Calculated properties

DFT (r2SCAN) run on orthorhombic Cr₅Rh₆Si [Immm] finished: Vzz(Si) = 0.96 ×10²¹ V/m², quadrupole asymmetry parameter for silicon = 0.02
DFT (r2SCAN) run on tetragonal B₂GeMn₂Rh₅ [P4/mbm] finished: magnetic moment = 0.00 μB/atom
r2SCAN with HSE06 band edges run on scheelite-type yttrium orthovanadate, Yᵢ defect, at the allowed chemical potentials that minimize its formation energy (remark: further charges may be stable) finished: formation energy in the +3 charge state with the Fermi level at the valence band maximum = -3.17 eV, formation energy in the +2 charge state with the Fermi level at the valence band maximum = -1.84 eV, formation energy in the 0 charge state with the Fermi level at the valence band maximum = 4.14 eV
hybrid DFT (HSE06) run on 4H-SiC [P63mc], F on C's site next to Ga on Si's site finished: (0/2+) thermodynamic transition level above the valence band edge = 1.60 eV, (0/2+) thermodynamic transition level below the conduction band edge = 1.54 eV
r2SCAN+rVV10 run on hexagonal HI₂Lu [P6₃/mmc] finished: formation energy relative to the convex hull = 0.0 meV per atom, atomisation energy per atom = 3.74 eV/atom, crystal density = 7.04 g/cc, formation energy per atom including spin-orbit coupling = -1.262 eV/atom
r2SCAN+rVV10 run on hexagonal BiIn₂ [P6₃/mmc] finished: average volume per atom = 28.3 Å^3/atom
r2SCAN+rVV10 run on RbAg2SbSe4 [I-42m] finished: Vzz(Rb) = 0.66 ×10²¹ V/m², quadrupole asymmetry parameter for rubidium = 0.00, Rb quadrupolar coupling magnitude = 2.14 MHz, highest NQR transition frequency for Rb = 1.07 MHz, Vzz(Ag) = 8.98 ×10²¹ V/m², quadrupole asymmetry parameter for silver = 0.00
DFT (r2SCAN) run on tetragonal NiPrSb₂ [P4/nmm] finished: imaginary part of the interband dielectric function at 3 eV = 10, imaginary part of the interband dielectric function at 5 eV = 9.2
r2SCAN+U run on monoclinic AgNiO₆Pd₂ [C2/m] finished: bulk modulus K = 79 GPa
DFT (LDA) run on tetragonal CdPb₂Sb₄Zn [I4̄] finished: enthalpy of formation = 0.06 eV/atom
r2SCAN+rVV10 run on CuSbP2 [I-42d] finished: enthalpy of formation = 0.05 eV/atom
DFT (r2SCAN) run on orthorhombic Ir₂Nb₃Ru [Cmmm] finished: real permittivity ε′ at 633 nm = 18, imaginary dielectric function ε2(633 nm) = 28
DFT (r2SCAN) run on hexagonal Bi₂SiZr₆ [P6̄2m] finished: N(EF) with SOC = 0.36 per eV per atom
DFT (r2SCAN) run on double perovskite AlH₆K₂Li finished: average volume per atom = 11.8 Å^3/atom
DFT (r2SCAN) run on orthorhombic B₇La₂Re₃ [Pcca] finished: absorption cross section per particle volume (C_abs/V) for a small sphere immersed in water, 400 to 700 nm = 12 μm²/μm³, absorption cross section per particle volume (C_abs/V) for a small sphere immersed in water, 700 to 1350 nm = 4.0 μm²/μm³
a dielectric-dependent hybrid with spin–orbit coupling run on interface of Sr₀.₅Pb₀.₅HfO₃ with potassium niobate grown on Sr₀.₅Pb₀.₅HfO₃(001) (remark: this method failed a lab check: barrier for electrons) finished: conduction band discontinuity ΔEc (positive if higher in KNbO₃) = -2.042 eV
DFT (r2SCAN) run on tetragonal Os₂Si₂U [I4/mmm] finished: resistivity × MFP, worst axis = 24.8 ×10⁻¹⁶ Ω m²
r2SCAN+U run on trigonal CeCl₆LiSn [P3̄1c] finished: nearest-neighbour Li–Cl distance = 2.60 Å, nearest-neighbour Ce–Cl distance = 2.77 Å, nearest-neighbour Sn–Cl distance = 2.86 Å
r2SCAN+rVV10 run on tetragonal In₂SnTe [I4̄2d], 300 K finished: wavenumber below which modes carry 50% of the heat in a polycrystal with 100 nm grains = 36 cm⁻¹, wavenumber below which modes carry 90% of the heat in a polycrystal with 100 nm grains = 86 cm⁻¹
r2SCAN+U+rVV10 run on rhombohedral FeC₄O₄·2H₂O [R3̄] finished: Weiss temperature = -4.0 K
hybrid DFT (HSE06) run on boron arsenide, Ag diffusing interstitially, zinc-blende, 1+ charge state (remark: this method missed its lab check) finished: activation energy for 3D migration = 1.19 eV
r2SCAN+rVV10 run on Bi2GeSe4 [R-3m] finished: exfoliation energy (E_exf) = 18.5 meV/Å^2, energy cost per atom of exfoliating a layer = 38 meV per atom, single-layer ionisation potential = 5.87 eV
DFT (r2SCAN) run on tetragonal N₅Zr₈ [P4̄m2] finished: temperature coefficient of resistance (TCR) at 300 K = 0.42 % per K, resistivity ρ at T = 77 K = 6.0 uOhm cm, 300 K resistivity of a 8 nm line along the most conductive of the three axes = 51 uOhm cm, electronic mean free path λ at T = 300 K weighted by contribution to the current = 4.4 nm, Drude scattering time τ at 300 K = 8.8 fs, carrier thermal conductivity at 300 K according to the Wiedemann–Franz law = 13 W/m-K
hybrid DFT (HSE06) run on rhombohedral silver chromium diselenide (101̄4) surface [R3m], terminated by half a layer of Ag, with Se beneath, from the bulk band edges finished: surface ionization potential (IP) = 5.40 eV
r2SCAN with HSE06 band edges run on monoclinic silver metaphosphate [P2₁/c], S_O defect, at (0.12, 0.49, 0.67), Wyckoff 4e, for the growth condition that minimizes the defect's E_f finished: midgap formation energy = 0.45 eV
PET-OMAD-S (machine-learned potential) run on rhombohedral BaGaLi₂ [R3̄m] finished: bulk modulus K = 21 GPa
DFT-PBEsol run on tetragonal AgAlInLiS₄ [I4̄] finished: static k value = 8.4
DFT (r2SCAN) run on tetragonal CuFe₂Rh [P4/mmm] finished: reflectivity at 450 nm = 56 %, reflectivity at 550 nm = 61 %, reflectivity at 633 nm = 66 %, reflectivity at 650 nm = 66 %
DFT-PBEsol run on orthorhombic CuNi₂Ti (001) surface [Pmmn], d_slab = 13.1 Å finished: E_vac − EF = 4.31 eV
DFT (r2SCAN) run on rhombohedral Al₂Cu₄LaMg [R3̄m] finished: CIE 1976 lightness = 77, color coordinate a* = 0.00, CIELAB b* = 3, colour coordinate C* (CIELAB) = 3
DFT (r2SCAN) run on Ca2Co2Sn2C [C2/m] finished: logarithmic derivative of the magnetic moment with respect to volume = 2.05, bulk modulus B = 70.9 GPa
DFT (r2SCAN) run on tetragonal Al₈CuGa₄PtY₂ [I4/mmm] (remark: doubtful) finished: mean density of states in a window of roughly ±0.4 eV centred on EF = 0.186 states/eV per atom